With r2SCAN+U, we obtain for Mg<sub>2</sub>Ni<sub>3</sub>O<sub>8</sub> (C2/m) (at a temperature of 600 K) a median MFP of heat-carrying phonons of 25 nm, a median speed of heat-carrying phonons of 4.5 km/s and a median heat-carrier lifetime of 5.0 ps.
With r2SCAN, we obtain for elpasolite Cs2NaScF6 (Fm-3m) a first moment of the normalized cesium partial phonon density of states of 75 cm⁻¹, a first moment of the normalized sodium partial phonon density of states of 171 cm⁻¹, a first moment of the normalized scandium partial phonon density of states of 306 cm⁻¹ and a first moment of the normalized fluorine partial phonon density of states of 242 cm⁻¹.
With GLLB-SC, we obtain for ordered Mg<sub>0.5</sub>Zn<sub>0.25</sub>Cd<sub>0.25</sub>S<sub>0.25</sub>Se<sub>0.75</sub> (Cm) (2/2 SL) a hole effective mass (harmonic mean over directions) of 0.551 mₑ.
With LDA, we obtain for Ti<sub>3</sub>VAu<sub>2</sub> (Cm) a near-Fermi-level density of states (DOS, window half-width ≈ 0.2 eV) of 0.927 states/eV per atom.
With r2SCAN+rVV10, we obtain for CsCuNpTe3 (Cmcm) a spacing between the uppermost valence band and the next one of like spin of 0.01 eV.
Calculations on ZrCuAg2 (Pmm2) with r2SCAN yield a zz component of the Zr electric-field-gradient tensor in its principal axis system of -4.92 ×10²¹ V/m², a η<sub>Q</sub>(Zr) of 0.80, an absolute value of eQV_zz/h at the zirconium nucleus of 21.0 MHz, a highest nuclear quadrupole resonance frequency of zirconium of 5.73 MHz, a zz component of the Cu electric-field-gradient tensor in its principal axis system of -0.90 ×10²¹ V/m² and a η<sub>Q</sub>(Cu) of 0.18.
With r2SCAN, we obtain for Pr<sub>2</sub>O<sub>2</sub>(CN<sub>2</sub>) (P-3m1) an average on-site harmonic force constant for praseodymium of 223 N/m, an average on-site harmonic force constant for carbon of 852 N/m, an average on-site harmonic force constant for oxygen of 164 N/m and an average on-site harmonic force constant for nitrogen of 476 N/m.
Calculations on ordered Ga<sub>0.5</sub>Al<sub>0.5</sub>Cl<sub>2</sub> (Pnna) with r2SCAN+rVV10 yield a Pugh's ratio B/G of 2.25, a longitudinal sound velocity of 3.18 km/s, a speed of sound (transverse waves) of 1.68 km/s, a Debye velocity of 1.88 km/s, a θ<sub>D</sub> of 188 K and a minimum phonon thermal conductivity of 0.41 W/(m K).
With r2SCAN, we obtain for Ba<sub>3</sub>Al<sub>3</sub>N<sub>5</sub> (P-1) a n(Ba 5p) per atom summed over filled states of 5.9, a VBM-referenced center of mass of the occupied Ba 5p partial DOS of -12.24 eV, a n(Al 3p) per atom summed over filled states of 1.0, a VBM-referenced center of mass of the occupied Al 3p partial DOS of -2.96 eV, a n(N 2p) per atom summed over filled states of 4.6 and a VBM-referenced center of mass of the occupied N 2p partial DOS of -1.97 eV.
Calculations on Li<sub>2</sub>CeMnO<sub>4</sub> (I-4m2) with a test of r2SCAN+U's magnetic order (no splitting calculated) (remark: not an altermagnet) yield a mean AM spin splitting at the HSE06 level of 0.000 eV.
With r2SCAN, we obtain for CuZn on top of Ge (110) an energy per unit interface area of 0.86 J/m2.
With r2SCAN, we obtain for BaBe<sub>2</sub>(BO<sub>3</sub>)<sub>2</sub> (Fddd) a stiffness coefficient c<sub>11</sub> of 101 GPa, a stiffness coefficient c<sub>12</sub> of 36.9 GPa, a stiffness coefficient c<sub>13</sub> of 90.0 GPa, a stiffness coefficient c<sub>22</sub> of 198 GPa, a stiffness coefficient c<sub>23</sub> of 55.2 GPa and a stiffness coefficient c<sub>33</sub> of 300 GPa.